First-principles data

| compound | symmetry | case | method | remark | result | experiment |
|---|---|---|---|---|---|---|
| TiNb2TaN4 | #156 | - | PBEsol | - | resistivity at 300 K 34.5 μΩ cm | - |
| ordered CdS0.6Se0.4 | #119 | ε = +2% along [001], all other strain components zero | PBEsol | - | lowest optical phonon at the zone centre (negative if imaginary) 36.81 cm⁻¹ | - |
| InTlSe2 | #227 | - | HSE06 | - | computed band gap 0.80 eV | InTlSe2 (I4/mcm): band gap 1.2 eV (indirect) |
| Pd2Ca3 | #148 | - | r²SCAN | - | bulk modulus 42 GPa | - |
| Mg2CaK3F9 | #164 | - | HSE06 | - | computed band gap 9.15 eV | - |
| Zn2Ni15Ca2 | #166 | - | r²SCAN | - | states at the Fermi level per eV per atom of its element (Ca 3d) 0.16; states at the Fermi level per eV per atom of its element (Ni 3d) 1.09; states at the Fermi level per eV per atom of its element (Zn 3d) 0.013 | - |
| ordered InAs0.2Sb0.8 | #44 | - | PBEsol | - | bulk modulus 45 GPa | - |
| GaPtPdTi | #216 | using the TiPdNiGa cell parameters | MACE-MPA-0 (machine-learned potential) | - | lowest optical phonon at the zone centre (negative if imaginary) 120.4 cm⁻¹ | - |
| AlWO4(20-1) (C2/m) with a SrSn(010) (Cmcm) overlayer | - | - | r2SCAN+rVV10 | this method failed a lab check: work of separation | work of separation 1.37 J/m² | - |
| Bi3Ca5F | #140 | - | r2SCAN+rVV10 | - | mean phonon frequency (Ca) 156 cm-1; mean phonon frequency (Bi) 72 cm-1; mean phonon frequency (F) 245 cm-1 | - |
| glassy 18.8In2O3–37.7ZnO–32.5SnO2–11Ga2O3 (mol%) | - | - | r2SCAN with HSE06's shift | a learned potential made the glass | refractive index at 633 nm 2.065 | - |
| monoclinic ZrO2 | - | nitrogen–titanium defect pair (NO–TiZr) | r²SCAN | N_O–Ti_Zr(+5) may not be converged | metastable transition level above valence band (+6/+5) -0.80 eV | - |